First-principles data

Q: What does r2SCAN give for the (110) surface plane of Rh3NdSi2 (Imma, #74) (half a layer of Rh termination above Si)?
A: The tensile surface stress averaged over directions is 1.1 N/m.

Q: What does r²SCAN+rVV10 give for the (11-1) surface plane of AuBaSbTe3 (P21/m, #11) (2 Te termination above Au)?
A: The tensile surface stress averaged over directions is 0.2 N/m.

Q: What does r2SCAN give for the (001) surface plane of Pt2Nb (Immm, #71) (Pt termination above Nb)?
A: The tensile surface stress averaged over directions is 2.9 N/m.

Q: What does r2SCAN give for the (103) surface of GdCo2Si2 (I4/mmm) (ending in Co over Si)?
A: The tensile surface stress averaged over directions is -0.4 N/m.